Calculated properties

r2SCAN shifted to the HSE06 gap predicts that RbClF$_4$ in #15 has a RI (long-wavelength limit) of 1.62, an ε$_∞$ of 2.61, a refractive index at 589 nm of 1.64, a long-wavelength birefringence of 0.189, an optical anisotropy Δn (589 nm) of 0.204 and a ν$_d$ of 34.
r2SCAN+rVV10 shifted to the HSE06 gap predicts that MnK$_2$Te$_2$ in #72 has a RI (long-wavelength limit) of 2.14, an ε$_∞$ of 4.57, a refractive index at 589 nm of 2.28, a long-wavelength birefringence of 0.103, an optical anisotropy Δn (589 nm) of 0.139 and a ν$_d$ of 10.
r2SCAN+U shifted to the HSE06 gap predicts that CeBaO$_2$Cl in #99 has a RI (long-wavelength limit) of 1.77, an ε$_∞$ of 3.14, a refractive index at 589 nm of 1.81, a long-wavelength birefringence of 0.056, an optical anisotropy Δn (589 nm) of 0.067 and a photon energy hν at the 1 per micron onset of direct absorption of 2.99 eV.
r2SCAN shifted to the HSE06 gap predicts that Ca$_3$SbN in #194 has a RI (long-wavelength limit) of 2.87, an ε$_∞$ of 8.22, a refractive index at 589 nm of 3.31, a long-wavelength birefringence of 0.220, an optical anisotropy Δn (589 nm) of 0.104 and a photon energy hν at the 1 per micron onset of direct absorption of 1.56 eV.
r2SCAN+U shifted to the HSE06 gap gives V$_4$Mn$_5$O$_{12}$ in #15 a RI (long-wavelength limit) of 2.23, an ε$_∞$ of 4.97, a refractive index at 589 nm of 2.70, a long-wavelength birefringence of 0.149, an optical anisotropy Δn (589 nm) of 0.396 and a photon energy hν at the 1 per micron onset of direct absorption of 1.96 eV.
r2SCAN+rVV10 shifted to the HSE06 gap predicts that ordered Rb$_{0.5}$K$_{0.5}$SnBr$_3$ in #146 has a RI (long-wavelength limit) of 2.07, an ε$_∞$ of 4.29, a refractive index at 589 nm of 2.24, a long-wavelength birefringence of 0.074, an optical anisotropy Δn (589 nm) of 0.102 and a ν$_d$ of 6.6.
r2SCAN shifted to the HSE06 gap gives Ca2AlNbO6 in P21/c a RI (long-wavelength limit) of 2.03, an ε$_∞$ of 4.13, a refractive index at 589 nm of 2.08, a long-wavelength birefringence of 0.011, an optical anisotropy Δn (589 nm) of 0.012 and a ν$_d$ of 31.
r2SCAN shifted to the HSE06 gap predicts that PmOCl in #129 has a RI (long-wavelength limit) of 1.99, an ε$_∞$ of 3.95, a refractive index at 589 nm of 2.02, a long-wavelength birefringence of 0.040, an optical anisotropy Δn (589 nm) of 0.042 and a ν$_d$ of 43.
r2SCAN shifted to the HSE06 gap predicts that ordered Rb$_{0.5}$Li$_{0.5}$NO$_3$ in #15 has a RI (long-wavelength limit) of 1.55, an ε$_∞$ of 2.39, a refractive index at 589 nm of 1.56, a long-wavelength birefringence of 0.260, an optical anisotropy Δn (589 nm) of 0.277 and a ν$_d$ of 43.
r2SCAN shifted to the HSE06 gap gives PaZrN3 in C2/m a RI (long-wavelength limit) of 3.05, an ε$_∞$ of 9.30, a refractive index at 589 nm of 3.33, a long-wavelength birefringence of 0.223, an optical anisotropy Δn (589 nm) of 0.282 and a photon energy hν at the 1 per micron onset of direct absorption of 2.67 eV.
r2SCAN shifted to the HSE06 gap gives calcium yttrium aluminate in #107 a RI (long-wavelength limit) of 1.89, an ε$_∞$ of 3.57, a refractive index at 589 nm of 1.92, a long-wavelength birefringence of 0.036, an optical anisotropy Δn (589 nm) of 0.036 and a ν$_d$ of 50. As measured, CaYAlO4 (I4/mmm) has a refractive index of 1.9077 (at 589 nm, middle principal value).
r2SCAN+rVV10 shifted to the HSE06 gap predicts that scandium sesquitelluride in #71 has a RI (long-wavelength limit) of 3.31, an ε$_∞$ of 10.9, a refractive index at 589 nm of 4.28, a long-wavelength birefringence of 0.161, an optical anisotropy Δn (589 nm) of 0.313 and a photon energy hν at the 1 per micron onset of direct absorption of 1.39 eV.
r2SCAN+rVV10 shifted to the HSE06 gap predicts that La3MgAlSe7 in P63 has a RI (long-wavelength limit) of 2.60, an ε$_∞$ of 6.78, a refractive index at 589 nm of 2.79, a long-wavelength birefringence of 0.030, an optical anisotropy Δn (589 nm) of 0.031 and a ν$_d$ of 11.
r2SCAN shifted to the HSE06 gap gives TiCaSeO$_6$ in #163 a RI (long-wavelength limit) of 1.97, an ε$_∞$ of 3.89, a refractive index at 589 nm of 2.02, a long-wavelength birefringence of 0.153, an optical anisotropy Δn (589 nm) of 0.173 and a ν$_d$ of 28.
r2SCAN shifted to the HSE06 gap predicts that Na2GaAlO4 in I-4 has a RI (long-wavelength limit) of 1.61, an ε$_∞$ of 2.60, a refractive index at 589 nm of 1.63, a long-wavelength birefringence of 0.009, an optical anisotropy Δn (589 nm) of 0.010 and a ν$_d$ of 47.
r2SCAN shifted to the HSE06 gap predicts that ScCuS$_2$ in #156 has a RI (long-wavelength limit) of 2.84, an ε$_∞$ of 8.08, a refractive index at 589 nm of 3.21, a long-wavelength birefringence of 0.042, an optical anisotropy Δn (589 nm) of 0.077 and a photon energy hν at the 1 per micron onset of direct absorption of 2.68 eV.
r2SCAN shifted to the HSE06 gap predicts that VBeCsO$_4$ in #62 has a RI (long-wavelength limit) of 1.84, an ε$_∞$ of 3.38, a refractive index at 589 nm of 1.88, a long-wavelength birefringence of 0.012, an optical anisotropy Δn (589 nm) of 0.012 and a ν$_d$ of 29.
r2SCAN+rVV10 shifted to the HSE06 gap gives Bi$_4$Sr$_{12}$PN$_3$ in #229 a RI (long-wavelength limit) of 3.10, an ε$_∞$ of 9.60, a refractive index at 589 nm of 3.56, a photon energy hν at the 1 per micron onset of direct absorption of 0.83 eV, a calculated energy difference ΔE (absorption onset minus band gap) of 0.05 eV and a photon energy hν at the 10 per micron onset of direct absorption of 1.85 eV.
r2SCAN+U shifted to the HSE06 gap predicts that KUO$_5$P in #15 has a RI (long-wavelength limit) of 1.72, an ε$_∞$ of 2.95, a refractive index at 589 nm of 1.74, a long-wavelength birefringence of 0.120, an optical anisotropy Δn (589 nm) of 0.129 and a ν$_d$ of 45.
r2SCAN+rVV10 shifted to the HSE06 gap gives WMoSeS3 in P3m1 a RI (long-wavelength limit) of 3.46, an ε$_∞$ of 12.0, a refractive index at 589 nm of 4.30, a long-wavelength birefringence of 0.759, an optical anisotropy Δn (589 nm) of 1.551 and a photon energy hν at the 1 per micron onset of direct absorption of 1.92 eV.
r2SCAN+U shifted to the HSE06 gap predicts that Sm$_2$CoS$_2$O$_{14}$Te$_2$ in #2 has a RI (long-wavelength limit) of 1.81, an ε$_∞$ of 3.29, a refractive index at 589 nm of 1.84, a long-wavelength birefringence of 0.083, an optical anisotropy Δn (589 nm) of 0.092 and a ν$_d$ of 43.
r2SCAN+U shifted to the HSE06 gap gives Fe$_6$MnBa$_7$F$_{34}$ in #12 a RI (long-wavelength limit) of 1.55, an ε$_∞$ of 2.41, a refractive index at 589 nm of 1.57, a long-wavelength birefringence of 0.009, an optical anisotropy Δn (589 nm) of 0.015 and a ν$_d$ of 32.
r2SCAN+rVV10 shifted to the HSE06 gap gives GaScBa$_2$Se$_5$ in #36 a RI (long-wavelength limit) of 2.50, an ε$_∞$ of 6.23, a refractive index at 589 nm of 2.75, a long-wavelength birefringence of 0.081, an optical anisotropy Δn (589 nm) of 0.124 and a photon energy hν at the 1 per micron onset of direct absorption of 2.18 eV.
r2SCAN+U shifted to the HSE06 gap gives CsRbFeF6 in I-4m2 a RI (long-wavelength limit) of 1.57, an ε$_∞$ of 2.45, a refractive index at 589 nm of 1.63, a long-wavelength birefringence of 0.062, an optical anisotropy Δn (589 nm) of 0.069 and a photon energy hν at the 1 per micron onset of direct absorption of 2.26 eV.